Calculated properties

formula; symmetry; functional; result
Cu1 Mg3 Si2 Y3; P6̄2m, no. 189; DFT (PBEsol); conventional cell volume (Z = 1) 185.7 Å³
Bi1 O4 Ta1; Cmmm, no. 65; MACE-MPA-0+D3(BJ) (machine-learned potential); "conventional cell volume (12 atoms) 172.0 Å³; volume per atom 14.34 Å³"
Co5 F14; P1̄, no. 2; r2SCAN+U; "conventional cell volume (19 atoms) 228.4 Å³; volume per atom 12.02 Å³"
C2 Fe2 Y1; I4/mmm, no. 139; DFT (r2SCAN); "conventional cell volume (10 atoms) 112.1 Å³; volume per atom 11.21 Å³"
Ge1 Mg1 Mn1; P4/nmm, no. 129; DFT (r2SCAN); conventional cell volume (6 atoms) 105.1 Å³
B1 Ga1 Na2 O4; I4̄, no. 82; DFT (LDA); "conventional cell volume 166.6 Å³; number of atoms in the cell 16; volume per atom 10.41 Å³"
TaTiAl6; Cmmm; EAM (force field); "conventional cell volume 268.4 Å³; number of atoms in the cell 16"
BaHCl2; P2/m; DFT (r2SCAN); conventional cell volume (8 atoms) 200.5 Å³
F4 Sr1 Yb1; I4₁/amd, no. 141; DFT (r2SCAN); "conventional cell volume 363.8 Å³; number of atoms in the cell 24; volume per atom 15.16 Å³"
NaInTe2; I4/mcm; DFT (PBEsol); "conventional cell volume 481.4 Å³; number of atoms in the cell 16"
Au2 Lu1 O4 Sc1; P2/m, no. 10; DFT (r2SCAN); "conventional cell volume 117.5 Å³; number of formula units Z 1; volume per atom 14.69 Å³"
MnP-type NiSi; Pnma; DFT (PBE); conventional cell volume (Z = 4) 97.76 Å³
Ga3PAsSb; Imm2; DFT (LDA); conventional cell volume (Z = 2) 275.4 Å³
Mg4 S1 Se2 Te1; R3m, no. 160; AM05; "conventional cell volume (hexagonal axes) 651.0 Å³; number of formula units Z 3"
Fe6Al7; R-3m; DFT (r2SCAN); "conventional cell volume (hexagonal axes) 1029 Å³; number of atoms in the cell 78"
C₅H₁₄ClN₃; P2₁/c, no. 14; HSE06+D3; "conventional cell volume (Z = 4) 794.8 Å³; volume per atom 8.639 Å³"
Co1 Cu2 Ga1; Fm3̄m, no. 225; DFT (PBEsol); "conventional cell volume 185.9 Å³; number of atoms in the cell 16"
C₆H₁₄Cl₂N₂O₂Zn; P1̄, no. 2; rVV10; conventional cell volume (54 atoms) 563.0 Å³
TiRh2; Pnma; DFT (r2SCAN); "conventional cell volume 170.9 Å³; number of atoms in the cell 12"
Fe1 O4 Y2; Pbca, no. 61; PBE+U; "conventional cell volume 371.3 Å³; number of formula units Z 4"
TlCaBiF6; P-6; hybrid DFT (HSE06); "conventional cell volume 133.5 Å³; number of atoms in the cell 9"
Co1 Ni1; P6̄m2, no. 187; BEEF-vdW; conventional cell volume (2 atoms) 22.07 Å³
As1 F1 O1; Pnma, no. 62; vdW-DF3-opt2; "conventional cell volume (Z = 4) 174.1 Å³; volume per atom 14.51 Å³"
Ba3Zr2SnO9; P4/mmm; rigid-ion Morse (force field); conventional cell volume (Z = 1) 218.2 Å³